Calculated properties

- Cu2Al3 in #12: DFT-PBEsol unit cell volume (Z = 2) 138.3 Å³
- InAl7 in P4/mmm: DFT-PBEsol unit cell volume 139.0 Å³, number of atoms in the cell 8, volume per atom 17.38 Å³